Simulation summary

## Nb3CrMo4 (P4/mmm), at the lattice parameters of Nb3TiMo4
DFT (r2SCAN) results
remark: without LO-TO splitting
highest Γ-point phonon frequency: 298 cm^-1